[DFT-PBEsol] orthorhombic silicon diselenide in Ibam, Pt_Si defect, 1 out of 12: computed largest eigenvalue gap in the neighborhood of the Fermi level = 0.675 eV, computed electronic gap between occupied and empty levels = 0.675 eV [lab value: undoped SiSe2 (phase not stated): band gap = 2.4 eV]
[HSEsol] monoclinic sodium hexafluoroscandate in P21/c: computed largest eigenvalue gap in the neighborhood of the Fermi level = 9.231 eV, computed electronic gap between occupied and empty levels = 9.231 eV
[DFT-HSE06] tetragonal actinium oxybromide in P4/nmm, Se_Br defect, x_Se = 6.25%: computed largest eigenvalue gap in the neighborhood of the Fermi level = 3.327 eV, computed electronic gap between occupied and empty levels = 1.581 eV, net magnetic moment of the simulation cell (spin only) = 1 μB, largest on-site spin moment = 0.488 μB
[DFT-HSE06] triclinic copper(II) selenate in P-1, F_O defect (site 2 of 4), 1 out of 24 (remark: doubtful): computed largest eigenvalue gap in the neighborhood of the Fermi level = 2.110 eV
[HISS] stannite copper cadmium tin selenide in I-42m, Fe_Sn defect, 1 out of 4: computed largest eigenvalue gap in the neighborhood of the Fermi level = 1.035 eV, computed electronic gap between occupied and empty levels = 0.000 eV, net magnetic moment of the simulation cell (spin only) = 4 μB, largest on-site spin moment = 3.913 μB [lab value: undoped Cu2CdSnSe4 (I-42m): band gap = 0.9 eV]
[HSEsol] orthorhombic InN3ScY in Imm2: computed largest eigenvalue gap in the neighborhood of the Fermi level = 2.199 eV, computed electronic gap between occupied and empty levels = 2.199 eV
[DFT (LDA)] trigonal Hg2MgS8Zn5 in P3m1: computed largest eigenvalue gap in the neighborhood of the Fermi level = 0.536 eV, computed electronic gap between occupied and empty levels = 0.536 eV
[DFT-HSE06] rutile TiO2 in P42/mnm, Co substituting for Ti, 1 in 16 (remark: doubtful): computed largest eigenvalue gap in the neighborhood of the Fermi level = 1.079 eV [lab value: undoped TiO2 (rutile, P42/mnm): band gap = 3.0 eV (bulk)]
[DFT-HSE06] monoclinic Ge2HfO8Ti in P2: computed largest eigenvalue gap in the neighborhood of the Fermi level = 4.327 eV, computed electronic gap between occupied and empty levels = 4.327 eV
[PBE0] monoclinic GeSeTe in C2, neutral V_Se defect, simulation box of 36 atoms: computed largest eigenvalue gap in the neighborhood of the Fermi level = 1.793 eV, computed electronic gap between occupied and empty levels = 1.793 eV
[DFT-HSE06] monoclinic Cu2HgS2Se2Si in C2, B_Si defect, 1 out of 4: computed largest eigenvalue gap in the neighborhood of the Fermi level = 1.223 eV, computed electronic gap between occupied and empty levels = 0.000 eV
[HISS] trigonal CaGeMg in P31m: computed largest eigenvalue gap in the neighborhood of the Fermi level = 0.447 eV, computed electronic gap between occupied and empty levels = 0.447 eV
[HSE12] Sr3IrO6 in P21/c (remark: not the ground state): computed largest eigenvalue gap in the neighborhood of the Fermi level = 2.227 eV, computed electronic gap between occupied and empty levels = 2.227 eV, largest on-site spin moment = 1.532 μB
[DFT-r2SCAN] monoclinic Al5Ga2P2Sb6Si in Cm, middle pair: computed largest eigenvalue gap in the neighborhood of the Fermi level = 0.397 eV, computed electronic gap between occupied and empty levels = 0.000 eV
[HSE06+D3(BJ)] γ-indium monoselenide, Au_Se defect (site 2 of 2), 1 out of 14: computed largest eigenvalue gap in the neighborhood of the Fermi level = 1.001 eV, computed electronic gap between occupied and empty levels = 0.000 eV [lab value: undoped InSe (γ, R3m): band gap = 1.25 eV (single crystal, 298 K, PL peak energy, exfoliated multilayer flake about 20 nm thick, photoluminescence)]
[DFT-HSE06] triclinic Nb3Ni5Sb5 in P1: computed largest eigenvalue gap in the neighborhood of the Fermi level = 0.708 eV, computed electronic gap between occupied and empty levels = 0.708 eV